DFT results

Formula, Symmetry, Functional, Remark, Result
ZrTi2Co6Ge3, "Immm, #71", DFT-r2SCAN, another spin order may be lower, total magnetic moment 6.0 μB per formula unit
Mg8Sn3Se14, P2/c, r2SCAN+rVV10, -, total spin moment 0.00 μB/formula unit
Cs2FeScO4, "C2, #5", r2SCAN+U, -, net moment 0.00 μB/formula unit
AgBaTeF, "P4/nmm, #129", DFT-PBE, -, magnetic moment 0.00 μB per formula unit
Ag2TeI6, "P-31m, #162", DFT-r2SCAN, -, total spin moment 0.00 μB per formula unit
Mn5(SO3)2(SO4)(OH)4·2H2O, "P2_1/m, #11", r2SCAN+U, -, magnetic moment per formula unit 5.00 μB
ErMn2Si2, "I4/mmm, #139", r2SCAN+SOC, other calculations of this phase find no net moment, net moment 7.06 μB/formula unit
MnRh2Be, "P4/mmm, #123", DFT-PBE, -, net moment 0.00 μB/formula unit
Cd3Sb2O8, C2/c, DFT-r2SCAN, -, net magnetic moment per f.u. 0.00 μ_B
MgMn4Te5, "Cmcm, #63", r2SCAN+rVV10, -, total magnetic moment 0.00 μB/formula unit
Cs4BaCaH8, "P4/nmm, #129", DFT-r2SCAN, -, total magnetic moment per formula unit 0.00 μB
Na2AcOsO6, P21/c, DFT-r2SCAN, -, magnetic moment 1.0 μB per formula unit
Sc2AlO3(BO3), P21/m, DFT-PBEsol, -, net magnetic moment per f.u. 0.00 μ_B
Zr3V2CN4, "P3m1, #156", optB86b-vdW, another spin order may be lower, magnetic moment 0.64 μB per formula unit
Be(N3)2, P-4m2, r2SCAN+rVV10, -, total spin moment per formula unit 0.00 μB
Fe3GeN, "Cmcm, #63", DFT-r2SCAN, other calculations of this phase find no net moment, total spin moment 5.10 μB/formula unit
CuBSeS, "Cc, #9", DFT-r2SCAN, -, total spin moment 0.00 μB per formula unit
Tl2PbSnTe4, "I-42m, #121", r2SCAN+rVV10, -, magnetic moment 0.00 μB/formula unit
Ta5O7, I-4m2, DFT-r2SCAN, -, net moment 0.00 μB/formula unit
CoPd3Ni3, R3m, DFT-r2SCAN, another spin order may be lower, net magnetic moment 5.40 μB per formula unit
Nb8AlCo3Mo4, "Pm-3m, #221", DFT-PBEsol, another spin order may be lower, total magnetic moment 2.10 μB per formula unit
MnVSe3, "P2_1/m, #11", DFT-r2SCAN, -, total magnetic moment 0.00 μB per formula unit
Cu2CoO3, "Pmmn, #59", r2SCAN+U, -, total spin moment per formula unit 0.00 μB
Fe2Pt5Ni3, "C2/m, #12", DFT-r2SCAN, another spin order may be lower, net magnetic moment per f.u. 10.88 μ_B
OsHBr2Cl4, "C2/m, #12", rev-vdW-DF2, another spin order may be lower, total magnetic moment 2.97 μB per formula unit
Ta8W, "I4/mmm, #139", r2SCAN+rVV10, -, magnetic moment 0.00 μB per formula unit
TaW3Ir4Pt4, "C2/m, #12", DFT-r2SCAN, -, total spin moment 0.00 μB/formula unit
Tm2GaAs2, "P4/nmm, #129", DFT-r2SCAN, 4f moments left out, magnetic moment per formula unit 0.00 μB
TlErTe2, "R-3m, #166", PBEsol+SOC, not the ground state, total magnetic moment per formula unit 2.52 μB
2H-molybdenum disulfide, -, r2SCAN+rVV10, -, magnetic moment 0.00 μB per formula unit
K2ZnSiO4, "Pca2_1, #29", DFT-HSE06, -, total magnetic moment 0.00 μB per formula unit
KBa2ScS4, "Cmmm, #65", r2SCAN+rVV10, -, total spin moment 0.00 μB/formula unit